- V₂Te in P4/nmm: r2SCAN+rVV10 hull distance 221 meV/atom, cohesive energy 4.33 eV/atom, N(E_F) 0.55 per eV per atom, γ_bare 3.93 mJ/(mol K²), mass per unit volume 6.93 g/cm^3, formation energy with SOC -0.197 eV/atom
- trirutile MgSb₂O₆: r2SCAN constant-volume heat capacity (Cv, 50 K) 13.5 J/(mol K), constant-volume heat capacity (Cv, 100 K) 51.3 J/(mol K), constant-volume heat capacity (Cv, 200 K) 118.8 J/(mol K), constant-volume heat capacity (Cv, 298 K) 159.3 J/(mol K), constant-volume heat capacity (Cv, 600 K) 203.4 J/(mol K), constant-volume heat capacity (Cv, 1000 K) 216.9 J/(mol K)